Calculated properties

* alpha-OSn: PBE+D3 volume of the unit cell 74.52 Å³, number of atoms in the cell 4
* Cs₃S₄Se (P-1, No. 2): r²SCAN+rVV10 volume of the unit cell 1158 Å³, number of atoms in the cell 32
* Mg₃O₄Zn (P4/mmm, No. 123): SevenNet-l3i5 (machine-learned potential) volume of the unit cell 78.34 Å³, number of formula units Z 1
* Cl₆CsFrTe (F-43m, No. 216): DFT-PBEsol volume of the unit cell 1152 Å³, number of atoms in the cell 36
* Sr2CoTeO6 (P21/c): DFT-HSE06 volume of the unit cell 251.4 Å³, number of atoms in the cell 20
* Ca₂InIrPd (Pmmm, No. 47): DFT-r2SCAN volume of the unit cell (10 atoms) 225.9 Å³, volume per atom 22.59 Å³
* GaNaSe₂ (I-42d, No. 122): DFT-HSE06 volume of the unit cell (Z = 4) 428.0 Å³
* BCK (P-6m2, No. 187): DFT-HSE06 volume of the unit cell 34.59 Å³, number of atoms in the cell 3, volume per atom 11.53 Å³
* MoSnO4 (Cmmm): DFT-PBE volume of the unit cell (12 atoms) 146.3 Å³, volume per atom 12.19 Å³
* C₄Ge₂Pb₃Sn₃ (P3m1, No. 156): r²SCAN+rVV10 volume of the unit cell (12 atoms) 256.3 Å³
* AlIn₂P₃ (I-4m2, No. 119): DFT (LDA) volume of the unit cell 280.3 Å³, number of formula units Z 2
* MoNTi (Imma, No. 74): MACE-MPA-0 (machine-learned potential) volume of the unit cell 145.9 Å³, number of formula units Z 4